Calculated properties

Fe3Co4Al (Im-3m, no. 229) by r2SCAN -> unit-cell volume 182.9 Å³, number of formula units Z 2, volume per atom 11.43 Å³
La3Ni2C6 (I4/mmm, no. 139) by PBEsol -> unit cell volume (Z = 2) 319.2 Å³, volume per atom 14.51 Å³
Tc3Ge (P4_2/mnm, no. 136) by PBEsol -> unit cell volume (Z = 4) 221.0 Å³
C7BrF4N (Pna21) by PET-OMAD-S+D3(BJ) (machine-learned potential) -> volume of the unit cell (52 atoms) 725.4 Å³
Na2ZnBr4 (Pnma, no. 62) by r2SCAN+rVV10 -> unit cell volume 802.8 Å³, number of atoms in the cell 28
Ba3BiCl3 (Pm-3m, no. 221) by r2SCAN+rVV10 -> unit cell volume (Z = 1) 294.5 Å³, volume per atom 42.07 Å³
Co5Al (P-62m, no. 189) by MEAM (force field) -> volume of the conventional unit cell 69.60 Å³, number of atoms in the cell 6, volume per atom 11.60 Å³
CaBr2 (Pnma, no. 62) by HSEsol+SOC -> unit-cell volume 398.3 Å³, number of formula units Z 4
BiSbSTe2 (Cm, no. 8) by r2SCAN+D3(BJ) -> cell volume (Z = 4) 617.2 Å³
Co6NiTa2V2 (P3m1) by r2SCAN+rVV10 -> cell volume V (Z = 1) 133.6 Å³
MnCuSb (F-43m, no. 216) by r2SCAN -> cell volume (Z = 4) 225.4 Å³
Co7SnAl4 (P-3m1, no. 164) by HSEsol (remark: doubtful) -> cell volume 149.9 Å³, number of atoms in the cell 12
Sr2ZrTiO6 (Amm2) by LDA -> conventional cell volume (20 atoms) 256.4 Å³, volume per atom 12.82 Å³
CsAl3Sb2Te2 (C2/c) by r2SCAN+rVV10 -> unit cell volume (128 atoms) 4404 Å³
C14H8S6 (P2_1/c, no. 14) by r2SCAN+D3(BJ) -> unit-cell volume 1435 Å³, number of atoms in the cell 112, volume per atom 12.81 Å³
La3Rh4Ge4 (Immm, no. 71) by r2SCAN -> volume of the conventional unit cell 451.0 Å³, number of formula units Z 2
La3SbO3 (C2/m, no. 12) by r2SCANh -> volume of the conventional unit cell (28 atoms) 619.9 Å³
SbSeOF7 (P21/m) by r2SCAN+D4 -> cell volume 302.0 Å³, number of atoms in the cell 20
γ-InSe by PBE+D3(BJ) -> volume of the conventional unit cell (hexagonal axes, 12 atoms) 351.6 Å³, volume per atom 29.30 Å³
TaW2 (I4/mmm) by PET-MAD-S 1.6 (machine-learned potential) -> volume of the conventional unit cell (6 atoms) 99.24 Å³, volume per atom 16.54 Å³
Al2NP (P3m1, no. 156) by HSE06 -> conventional cell volume (12 atoms) 179.0 Å³
Mg4Sc6HfZr (I4/mmm) by r2SCAN+SOC -> unit cell volume (24 atoms) 564.6 Å³
PtPdGeSi (P4mm) by rSCAN -> unit cell volume 60.68 Å³, number of atoms in the cell 4
Nb2Cu (P2_1/m, no. 11) by r2SCAN -> unit cell volume (Z = 2) 95.04 Å³